half-Heusler SmPtSb was studied in PBE, where its density equals 10.31 g/cm³ and its energy above competing phases equals -129 meV/atom. Nb4Hg (space group I4/mmm) was studied in r2SCAN+rVV10, where its density equals 10.40 g/cm³, its energy above competing phases equals 72 meV/atom, its cohesive energy equals 5.49 eV/atom and its states at Fermi level equals 1.10 per eV per atom.